r²SCAN + spin-orbit coupling run on Ag2TeSeS2 in Cc, no. 9 finished: valence-band spin splitting = 27 meV, valence-band spin-splitting coefficient α = 0.08 eV Å, energy separation of the spin-split conduction bands = 49 meV, linear spin-splitting coefficient of the conduction band = 0.29 eV Å
r²SCAN + spin-orbit coupling run on CaAcAsTe in R3m, no. 160 finished: valence-band spin splitting = 18 meV, valence-band spin-splitting coefficient α = 0.05 eV Å, energy separation of the spin-split conduction bands = 7 meV, linear spin-splitting coefficient of the conduction band = 0.30 eV Å
r²SCAN + spin-orbit coupling run on C6H4Cl4GaNSTe in P-1, no. 2 finished: valence-band spin splitting = 0.00 meV, valence-band spin-splitting coefficient α = 0.00 eV Å, energy separation of the spin-split conduction bands = 0.00 meV, linear spin-splitting coefficient of the conduction band = 0.00 eV Å
r²SCAN + spin-orbit coupling run on Cs2RbNbBr8 in P2/m, no. 10 finished: valence-band spin splitting = 0.00 meV, valence-band spin-splitting coefficient α = 0.00 eV Å, energy separation of the spin-split conduction bands = 0.00 meV, linear spin-splitting coefficient of the conduction band = 0.00 eV Å
r²SCAN + spin-orbit coupling run on TlNBr in P21/c finished: valence-band spin splitting = 0.00 meV, valence-band spin-splitting coefficient α = 0.00 eV Å, energy separation of the spin-split conduction bands = 0.00 meV, linear spin-splitting coefficient of the conduction band = 0.00 eV Å
r²SCAN + spin-orbit coupling run on C12H7ClFN3 in P-1 finished: valence-band spin splitting = 0.00 meV, valence-band spin-splitting coefficient α = 0.00 eV Å, energy separation of the spin-split conduction bands = 0.00 meV, linear spin-splitting coefficient of the conduction band = 0.00 eV Å
r²SCAN + spin-orbit coupling run on C5H2N2O6U in C2/c, no. 15 finished: valence-band spin splitting = 0.00 meV, valence-band spin-splitting coefficient α = 0.00 eV Å, energy separation of the spin-split conduction bands = 0.00 meV, linear spin-splitting coefficient of the conduction band = 0.00 eV Å
r²SCAN + spin-orbit coupling run on Cs3Tl(SO4)2 in P-3m1, no. 164 finished: valence-band spin splitting = 0.00 meV, valence-band spin-splitting coefficient α = 0.00 eV Å, energy separation of the spin-split conduction bands = 0.00 meV, linear spin-splitting coefficient of the conduction band = 0.00 eV Å
r²SCAN + spin-orbit coupling run on K2Ce(NO3)6 in P21/c, no. 14 finished: valence-band spin splitting = 0.00 meV, valence-band spin-splitting coefficient α = 0.00 eV Å, energy separation of the spin-split conduction bands = 0.00 meV, linear spin-splitting coefficient of the conduction band = 0.00 eV Å
r²SCAN + spin-orbit coupling run on LiRhSe2 in P-3m1, no. 164 finished: valence-band spin splitting = 0.00 meV, valence-band spin-splitting coefficient α = 0.00 eV Å, energy separation of the spin-split conduction bands = 0.00 meV, linear spin-splitting coefficient of the conduction band = 0.00 eV Å
r²SCAN + spin-orbit coupling run on Rb3Tl(SeO4)2 in P-3m1 finished: valence-band spin splitting = 0.00 meV, valence-band spin-splitting coefficient α = 0.00 eV Å, energy separation of the spin-split conduction bands = 0.00 meV, linear spin-splitting coefficient of the conduction band = 0.00 eV Å
r²SCAN + spin-orbit coupling run on LiPbAuSe2 in P2/c, no. 13 finished: valence-band spin splitting = 0.00 meV, valence-band spin-splitting coefficient α = 0.00 eV Å, energy separation of the spin-split conduction bands = 0.00 meV, linear spin-splitting coefficient of the conduction band = 0.00 eV Å